Compound	Space group	Theory	Logarithmic volume derivative of the magnetic moment
V9Mo	C2/m	r2SCAN	6.61